{"formula": "Fe3Co4Ni2Sn3", "sg": "P-3m1", "xc": "DFT (PBEsol)", "remark": "another spin order may be lower", "net moment per formula unit [μB]": 14.30}
{"formula": "MnRu4Al3", "sg": "P4/mmm", "xc": "DFT (r2SCAN)", "net moment per formula unit [μB]": 0.00}
{"formula": "MoCrB2", "sg": "Amm2", "xc": "DFT (r2SCAN)", "net moment per formula unit [μB]": 0.00}
{"formula": "La6NiI10", "sg": "P-1", "xc": "r2SCAN+rVV10", "net moment per formula unit [μB]": 0.00}